* Au(100)/monolayer ZrSe₃ junction: r2SCAN+rVV10 (remark: the sheet didn't stay whole) unrelaxed work of separation W_sep 1.056 J/m2, interlayer distance 2.569 Å, WF of the contact 5.165 eV, sheet-induced vacuum level shift -0.069 eV
* Ag(111)/monolayer ZrSe₂ junction: r2SCAN+rVV10 unrelaxed work of separation W_sep 0.817 J/m2, interlayer distance 2.61 Å, WF of the contact 4.52 eV, sheet-induced vacuum level shift 0.490 eV
* NbS₂/monolayer HfSe₂ junction: r2SCAN+rVV10 unrelaxed work of separation W_sep 0.272 J/m2, interlayer distance 3.30 Å, WF of the contact 6.29 eV, sheet-induced vacuum level shift -0.368 eV